Computed values

We ran r²SCAN+D3(BJ) on As substituting for S (site 1 of 5) in ZrSn3S5Te3 in P3m1 (1 in 15) and found that its substitution energy is 1.09 eV.
We ran r²SCAN+rVV10 on Cs2SbAs in P212121 and found that its formation energy is -0.60 eV per atom.